Calculated properties

When fcc In is calculated with MACE-MPA-0 (machine-learned potential), the cell volume is 108.8 Å³, the number of atoms in the cell is 4 and the volume per atom is 27.21 Å³.
When monoclinic AlInGaTe3 [C2/m] is calculated with DFT (r2SCAN), the cell volume (Z = 4) is 653.4 Å³.